Simulation summary

Task: estimate the DFT-r2SCAN result for Zr2CoCuSn2 [No. 156].
Answer: total magnetic moment per atom 0.00 μ_B/atom

Q: What does DFT-r2SCAN give for TaNbSe3 [No. 11]?
A: The bulk modulus B is 68 GPa.

Task: estimate the r2SCAN+rVV10 result for (O2)PbF5 [P-1].
Answer: opposite-spin valence band edge below the VBM 0.47 eV and onset of opposite-spin states above the bottom of the conduction band 0.58 eV

Task: estimate the DFT-r2SCAN result for B2NP [No. 31].
Answer: CBM effective mass 0.61 m0

Q: What does DFT-r2SCAN give for RbInI4O12 [No. 5] (biaxial ε∥ = +1%, (001) plane)?
A: The longest center-to-vertex distance in the O coordination polyhedron is 2.131 Å and the perpendicular strain ε⊥ along the (001) normal is -0.643 %.

Task: estimate the r2SCAN+SOC result for n-type carriers in PtTi3S8 [No. 166] (remark: The undoped crystal's own electrons and holes change the coefficient by 10 μV/K or more up to 10¹⁸ per cm³ at 300 K, up to 10¹⁹ at 600 K and up to 10²⁰ at 900 K, and the second set's often at heavier doping and lower temperature too. Those values, of which some even have their sign reversed, hang on the gap, and on giving electrons and holes the same relaxation time. r2SCAN usually makes a gap too narrow. HSE06 gives these bands a gap of 0.74 eV).
Answer: thermoelectric power at 900 K and a carrier density of 1e+18 cm⁻³ 59 μV K⁻¹, thermoelectric power at 900 K and a carrier density of 1e+19 cm⁻³ 18 μV K⁻¹, thermoelectric power at 900 K and a carrier density of 1e+20 cm⁻³ -237 μV K⁻¹ and thermoelectric power at 900 K and a carrier density of 1e+21 cm⁻³ -187 μV K⁻¹

Q: What does r2SCAN+U give for CsK2CrO4 [I-42m]?
A: The electric field gradient Vzz at Cs is -6.77 ×10²¹ V/m², the asymmetry parameter of the electric field gradient at Cs is 0.00, the Cs quadrupolar coupling magnitude is 0.562 MHz, the maximum cesium nuclear quadrupole resonance (NQR) frequency is 0.120 MHz, the electric field gradient Vzz at K is 4.05 ×10²¹ V/m² and the asymmetry parameter of the electric field gradient at K is 0.00.

Task: estimate the r2SCAN with HSE06 band edges result for a phosphorus self-interstitial in SrSi7P10 [No. 1] (at the allowed chemical potentials that minimize its formation energy) (remark: further charges may be stable).
Answer: E_form (EF at midgap) 0.88 eV

Q: What does DFT-r2SCAN give for BaMg4Au [Pmma]?
A: The elastic stiffness constant C11 is 49.7 GPa, the elastic stiffness constant C12 is 30.4 GPa, the elastic stiffness constant C13 is 21.8 GPa, the elastic stiffness constant C22 is 49.7 GPa, the elastic stiffness constant C23 is 23.4 GPa and the elastic stiffness constant C33 is 44.1 GPa.

Task: estimate the DFT-r2SCAN result for an ordered Hf0.75Zr0.25O2(11-2) slab [No. 2] (top layer 2 O, then 2 O and 2 O).
Answer: energy of filled surface states above the top of the valence band 0.33 eV and isotropic surface stress f (tensile positive) 3.3 N/m

Q: What does r2SCAN+rVV10 give for Y5AsTe5 [C2/m]?
A: The electronic density of states N(EF) with SO coupling is 0.33 per eV per atom.

Q: What does DFT-HSE06 give for GaSbTe [No. 62]?
A: The calculated band gap is 1.02 eV.

Q: What does r2SCAN with HSE06 band edges give for ZrN on InP(001) (remark: this method failed a lab check: a barrier's change between two contacts on one III–V crystal; this method failed a lab check: a barrier's change between two nitrides or other such compounds on Si or Ge)?
A: The electron barrier height is 0.374 eV and the hole barrier height is 0.962 eV.

Q: What does DFT-r2SCAN give for Ta2Si [Pnma]?
A: The ρλ product along the least favorable axis is 28.4 ×10⁻¹⁶ Ω m².

Q: What does r2SCAN+U give for CoSb2O4 [No. 84]?
A: The E_form is -1.45 eV/atom.

Task: estimate the r2SCAN+rVV10 with HSE06 band edges result for Fm-3m TiN(100) on P42/mnm MgSb2O6(001) (remark: this method failed a lab check: a barrier's change between two metals on one substrate).
Answer: electron barrier height 0.0186 eV and hole barrier height 3.25 eV

Q: What does DFT-r2SCAN give for Sr2Cu4AlSi [P-3m1]?
A: The Fermi-level density of states is 0.34 per eV per atom.

Q: What does DFT-r2SCAN give for Y2Zn2Ga [Cmmm]?
A: The Fermi-level density of states is 0.74 per eV per atom.

Q: What does DFT-r2SCAN give for Sr2La2MgRu3O12 [No. 1]?
A: The elastic stiffness constant C11 is 237 GPa, the elastic stiffness constant C12 is 138 GPa, the elastic stiffness constant C13 is 97.3 GPa, the elastic stiffness constant C22 is 274 GPa, the elastic stiffness constant C23 is 125 GPa and the elastic stiffness constant C33 is 310 GPa.

Task: estimate the DFT-r2SCAN result for Mn4ZnC2As [No. 187].
Answer: Fermi-level density of states 0.27 per eV per atom

Task: estimate the r2SCAN+U result for manganese(II) oxide (MnO) [No. 29].
Answer: total magnetic moment per atom 0.00 μ_B/atom

Q: What does DFT-r2SCAN give for Ba2ZnS2F2 [No. 115]?
A: The Zn quadrupolar coupling magnitude is 7.72 MHz, the maximum zinc nuclear quadrupole resonance (NQR) frequency is 2.32 MHz, the electric field gradient Vzz at S is 9.29 ×10²¹ V/m², the asymmetry parameter of the electric field gradient at S is 0.98, the S quadrupolar coupling magnitude is 15.6 MHz and the maximum sulfur nuclear quadrupole resonance (NQR) frequency is 8.95 MHz.

Q: What does PBEsol+DMFT at 600 K, paramagnetic give for FeZrF6 [No. 2]?
A: The largest DMFT instantaneous local moment m_inst along the spin quantisation axis is 3.93 μ_B, the largest long-lived local moment along one axis in paramagnetic DMFT is 3.92 μ_B and the Eg (DMFT, paramagnetic) is 3.0 eV.

Q: What does DFT-r2SCAN give for MnScAlS4 [No. 74]?
A: The E_form is -1.53 eV/atom.

Q: What does DFT-r2SCAN give for Y3Ni8Zn [No. 160]?
A: The ħω_p is 2.80 eV, the root-mean-square Fermi velocity is 2.64 ×10⁵ m/s, the ρλ is 17.3 ×10⁻¹⁶ Ω m², the minimum unscreened plasma frequency is 2.68 eV, the maximum plasma frequency is 2.85 eV and the ρ × λ (best axis) is 16.9 ×10⁻¹⁶ Ω m².

Q: What does AM05 give for hydrogen substituting for oxygen (site 4 of 4) in Ba2ZnSi2O7 [No. 15] (1/14 substitution)?
A: The calculated max. energy gap near EF is 3.144 eV and the calculated occupied-unoccupied gap is 0.645 eV.

Task: estimate the DFT-r2SCAN result for ordered Hf0.5Ti0.5Cu [No. 59].
Answer: hafnium 5d occupation number per atom 3.3, mean energy of the filled hafnium 5d states measured from the Fermi level -2.20 eV, titanium 3d occupation number per atom 3.0, mean energy of the filled titanium 3d states measured from the Fermi level -1.49 eV, copper 3d occupation number per atom 9.6 and mean energy of the filled copper 3d states measured from the Fermi level -3.49 eV

Task: estimate the DFT-r2SCAN result for Y2Rh5AlB2 [No. 127].
Answer: boron 2p occupation number per atom 2.4 and mean energy of the filled boron 2p states measured from the Fermi level -4.19 eV

Task: estimate the DFT-r2SCAN result for LaPt3Sn [No. 99].
Answer: calculated band gap 0.00 eV

Q: What does r2SCAN+rVV10 give for Ge2Te3 [C2/c]?
A: The G-modulus is 7 GPa and the Young's modulus (Y) is 18 GPa.

Q: What does DFT-HSE06 give for LiWCl6 [P1]?
A: The calculated electronic band gap of a single layer is 1.37 eV.

Q: What does DFT-r2SCAN give for Cu3MgS8 [No. 148]?
A: The V/N is 16.8 Å^3/atom.